Computed values

Formula & Space group & System & experimental value & Method & Remark & Result \\
\hline
EuRu₂GeAs & I4mm & - & - & DFT (r2SCAN) & - & plasma energy 3.56 eV; Fermi-surface rms average of vF 3.80 ×10⁵ m/s; ρ0 × λ 16.3 ×10⁻¹⁶ Ω m²; plasma frequency along the direction where it is lowest 3.13 eV; ωp,max 4.28 eV; product of bulk resistivity and mean free path (ρ0λ) along the optimal axis 11.5 ×10⁻¹⁶ Ω m² \\
Y₅AuAl₄ & P4/mmm & - & - & DFT (r2SCAN) & - & DOS at the Fermi level 0.49 per eV per atom \\
Sc₂NiAl₃ & P6₃/mmc & - & - & DFT (r2SCAN) & - & shear modulus G 81.6 GPa; Young's modulus E 196 GPa; transverse contraction ratio 0.20; density 3.82 g/cm3; bulk modulus B 108 GPa; A^U 0.01 \\
Fr₂KTlCl₆ & Fm3̄m & - & - & r2SCAN+rVV10 shifted to the HSE06 gap & - & zero-frequency electronic refractive index 1.73; optical permittivity ε_opt 2.99; refractive index n (λ = 589 nm) 1.76; Abbe value 28; threshold energy for direct absorption of 1 per micrometer 4.02 eV; computed absorption edge offset above Eg 0.29 eV \\
Mn₂V₃O₈ & P31c & - & - & r2SCAN+U & the magnetic order is undecided & net spin moment 1.00 μB per atom \\
TiTa₂B₂ & P4/mbm & - & - & DFT (r2SCAN) & - & interband ε2 at 0.5 eV 63; interband ε2 at 0.75 eV 38; interband ε2 at 1 eV 23; interband ε2 at 1.25 eV 18; interband ε2 at 1.5 eV 16; interband ε2 at 2 eV 22 \\
ScNiCuIn & F4̄3m & - & - & DFT (r2SCAN) & - & DOS at the Fermi level 0.57 per eV per atom \\
chalcopyrite zinc tin diarsenide & - & (001) in-plane biaxial strain of +0.5% & unstrained ZnSnAs2 (chalcopyrite, I-42d): band gap 0.73 eV (300 K) & evGW@r2SCAN & - & computed bandgap 0.61 eV \\